Calculated properties

Crystal	Space group	Case	Method	non-dissociative H₂O adsorption energy for structures optimised and evaluated with a machine-learning interatomic potential [eV]
FeNiSi	#62	(210) facet	PET-MAD	-0.58